Task: estimate the r²SCAN result for the (10-110) surface plane of BBe2FO3 in R-3c, no. 167 (outermost layer half a plane of F, subsurface O).
Answer: surface energy per unit area 1.01 J/m2

Q: What does r²SCAN give for BaPd2SnSb in P4/nmm?
A: The intensity reflection coefficient at 450 nm is 24 %, the intensity reflection coefficient at 550 nm is 58 %, the intensity reflection coefficient at 633 nm is 64 % and the intensity reflection coefficient at 650 nm is 63 %.

Task: estimate the r²SCAN+rVV10 result for Ba6IrO2 in C2/c, no. 15.
Answer: shear modulus of elasticity 6.0 GPa, Young's modulus of elasticity 15.1 GPa, Poisson ratio (ν) 0.26, crystallographic density D_x 4.54 g cm⁻³, bulk modulus B 9.6 GPa and elastic anisotropy index Aᵁ 0.86

Task: estimate the r²SCAN result for CuIr5Mg6 in Cmmm, no. 65.
Answer: bandwidth of hyperbolic dispersion 0.00 eV and average interband contribution to Im(ε) in the 800–2500 nm range 35

As measured, O2Ti (I41/amd) has a band gap of 3.2 eV (anatase).
Q: What does HSE give for anatase O2Ti?
A: The calculated E_g is 3.64 eV.

Q: What does SevenNet-l3i5 (machine-learned potential) give for CCrTi in R3m, no. 160?
A: The mean atomic volume is 11.4 A^3/atom.

Q: What does HSE give for Sc3Si2Zn4 in P-62m, no. 189?
A: The C33 is 180.0 GPa, the C44 is 95.89 GPa, the VRH Poisson's ratio is 0.184, the polycrystalline longitudinal sound velocity is 6.358 km/s, the polycrystalline transverse sound velocity is 3.957 km/s and the Debye temperature (elastic) is 508.0 K.

Task: estimate the r²SCAN result for Mo7W5 in C2/m, no. 12.
Answer: stiffness matrix element C44 123 GPa, stiffness matrix element C55 171 GPa, stiffness matrix element C66 123 GPa, stiffness matrix element C15 -0.4 GPa, stiffness matrix element C25 0.7 GPa and stiffness matrix element C35 0.0 GPa

Task: estimate the r²SCAN result for Pb in Fm-3m, no. 225.
Answer: real dielectric function ε_1(633 nm) -12 and imaginary permittivity ε″ at 633 nm 29

Q: What does r²SCAN+rVV10 with HSE06 band edges give for the rhombohedral TlBiS2 (10-14)/cubic Ge (110) interface, coincidence cell 2?
A: The band offset VBM(TlBiS2) − VBM(Ge) is -0.0439 eV and the band offset CBM(TlBiS2) − CBM(Ge) is -0.318 eV.

Q: What does r²SCAN give for the (001) surface of Pr2Ni in C2/m (no spin)?
A: The surface energy per unit area is 0.76 J/m2.

Task: estimate the r²SCAN result for NSc6Sn2 in Fm-3m, no. 225.
Answer: magnetization M 0.49 Bohr magnetons per atom

Q: What does r²SCAN give for La3Rh4Ga4 in C2/m?
A: The imaginary part of the dielectric constant due to interband transitions at 3 eV is 14 and the imaginary part of the dielectric constant due to interband transitions at 5 eV is 5.7.

Task: estimate the r²SCAN+rVV10 shifted to the HSE06 gap result for (SCl3)(AsF6) in P212121.
Answer: n_∞ 1.67, electronic dielectric constant 2.77, refractive index at a wavelength of 589 nm 1.69, birefringence in the long-wavelength limit 0.110, birefringence (λ = 589 nm) 0.122 and Abbe number (ν_d) 34

Task: estimate the r²SCAN result for Cd2Zn2S3Se in Cmm2.
Answer: lowest ω_opt(Γ) (< 0 if imaginary) 53.45 cm^-1, direction-averaged optical dielectric constant 5.750 and mean long-wavelength refractive index 2.398

Task: estimate the r²SCAN result for CuF6HPb in P-1, no. 2.
Answer: m_h* at 19° from [1−1−1] 1.7 m₀, m_h* at 20° from [111] 2.6 m₀ and effective mass of holes at 23° to the b-axis 11 m₀